Simulation summary

CoPd₃Ge₄ [No. 6] by r2SCAN → shortest Co–Ge distance 2.40 Å, shortest Pd–Ge distance 2.41 Å
Ti₂NiSi₂ [No. 127] by WC → electronic density of states near the Fermi level (within about 0.2 eV) 0.590 states/eV per atom
TiAgZn₂ [No. 225] by r2SCAN → DOS at E_F 0.39 per eV per atom
FrRuF₆ [No. 166] by r2SCAN shifted to the HSE06 gap → long-wavelength index of refraction 1.61, electronic contribution to the dielectric constant 2.60, n(589 nm) 1.64, birefringence Δn at long wavelengths 0.013, birefringence (λ = 589 nm) 0.013, Abbe's number 31
CuNiFe₄O₈ [No. 12] by r2SCAN+U and HSE06 → highest polar LO phonon frequency 721 cm^-1
PtSnO [No. 2] by r2SCAN+rVV10 → atomic volume 15.0 Å³ per atom
Ti₃O₃N₂ [No. 63], point defect O_N by DD-RSH-CAM (remark: further charges may be stable) → transition level ε(+/0) measured from the VBM 3.23 eV, transition level ε(+/0) measured down from the CBM 0.01 eV
YCo₂AsN [No. 63] by r2SCAN → resistivity × MFP, worst axis 23.3 ×10⁻¹⁶ Ω m²
amorphous Hf-Ti-O (cation ratio Hf:Ti = 79:21) by r2SCAN+rVV10 (remark: a learned potential made the glass) → ion-clamped dielectric constant 4.59, relative permittivity ε_r (static) 21.2
ScRh₂Pt [No. 123] by PBEsol → intrinsic resistivity at 300 K 11.7 uOhm cm
C₈H₁₈N₂Te₄ [No. 12] by rVV10 → effective mass of electrons 0.88 m₀
HfIrGe [No. 189], Mössbauer hyperfine parameters of 193Ir by r2SCAN → δ(Ir) relative to metallic Ir -0.28 mm/s
ZnGaON [No. 26] by r2SCAN → crystallographic density D_x 5.86 g/cm^3, energy above the lowest-energy combination of other phases 76 meV per atom, cohesion energy 4.06 eV per atom
Zn₃BeTe₄ [No. 215], temperature: 900, carriers: electrons, doping: 19 by r2SCAN's bands with HSE06's correction to the gap (with spin-orbit coupling) → computed SOC-corrected band gap 2.51 eV
Rb₂UTe₂Se [No. 12] by r2SCAN+rVV10 → highest spin moment in any atom-centred sphere 2.15 μ_B
Ag₆Cu [No. 166], (112̄0)-oriented surface, 7.1 Å film by HISS → electronic density of states near the Fermi level (within about 0.2 eV) 0.236 states/eV per atom
In₂GaTeSe₂ [No. 156] by PET-OMat-S+D3(BJ) (machine-learned potential) → G_VRH 15.01 GPa, isotropic Young's modulus in the Voigt–Reuss–Hill (VRH) scheme 38.16 GPa, c11 64.61 GPa, c12 21.39 GPa, c13 13.09 GPa, c33 37.59 GPa
LaMgAuZn [No. 216] by r2SCAN → volume-specific absorption cross-section σ_abs/V of a small sphere in H₂O (400–700 nm) 25 μm²/μm³, volume-specific absorption cross-section σ_abs/V of a small sphere in H₂O (700–1350 nm) 3.6 μm²/μm³
orthorhombic lanthanum lutetium oxide by r2SCAN → ΔH_f -3.84 eV per atom
MnRuZn₂ [No. 123] by r2SCAN → net magnetization 0.97 T, degree of spin polarisation at the Fermi energy 28 %
BaLaFeNbO₆ [No. 82] by r2SCAN+U → effective mass of electrons 2.40 m₀
BaCuSeF [No. 129] by vdW-DF2 → computed smallest direct band-gap energy E_g,dir 1.10 eV; vs lab value: band gap 3.0 eV (298 K, bulk sample, undoped)
cuprite (cuprous oxide) by LDA → min. optical phonon freq. at Γ (imag. as negative) 54.65 cm^-1
zircon (ZrSiO₄) by HSE06 (remark: doubtful) → effective mass of electrons 3.15 m₀
YHf₃Ru₄ [No. 166] by r2SCAN → DOS at E_F 0.24 per eV per atom
ZrAl3-type Pd3In [I4/mmm] by r2SCAN → λ_e-ph 0.08, relative contribution of the three lowest phonon branches to λ 27 %, T_c 0.00 K, anisotropic superconducting transition temperature 0.00 K, phonon-enhanced Sommerfeld coefficient 1.6 mJ/(K² mol of formula units), N_↑(E_F) + N_↓(E_F) 0.16 per eV per atom
RuRh₂Ga₃ [No. 164] by r2SCAN → real part ε_1 of the complex permittivity for 633 nm light 4.6, ε_2 at 633 nm 16
IGZO (InGaZnO₄) [No. 10], N_O–Vac_Zn, an ordered alloy by HSE06 (remark: the host may rearrange around N_O–v_Zn(+5); N_O–v_Zn(+5) may not be converged; N_O–v_Zn can rearrange into a lower defect) → defect magnetic moment μ in the q = +5 state 0 μ_B
cubic indium oxide, Mo_In–Fᵢ by r2SCAN (remark: Mo_In–F_i(+2) is lower with its parts further apart) → transition level ε(2+/+) measured from the VBM 1.34 eV
MgHf₂O₅ [No. 63], point defect N_O, site 8f at 0 0.31 0.07 by r2SCAN with HSE06 band edges (remark: further charges may be stable) → ZPL position for electron capture by a center of charge 0 4.32 eV, Franck–Condon relaxation energy on electron trapping by the 0 charge state 1.32 eV, average vibrational quantum for electron capture by a centre of charge 0 55 meV, lower bound on the Huang–Rhys factor S for electron capture in charge state 0 23.9, classical barrier for nonradiative electron capture in the 0 charge state 1.70 eV, PL band maximum ħω_max for radiative capture of a CBM electron in charge state 0 3.00 eV
Na₂LiNpCl₈ [No. 10] by r2SCAN+U → shortest Li–Cl distance 2.30 Å, shortest Np–Cl distance 2.52 Å, shortest Na–Cl distance 2.66 Å
Ba₂ZnN₂(101) on top of SnO₂(110) by r2SCAN+rVV10 with HSE06 band edges → barrier height for holes going from Ba₂ZnN₂ to SnO₂ 2.96 eV, barrier height for electrons going from SnO₂ to Ba₂ZnN₂ 1.29 eV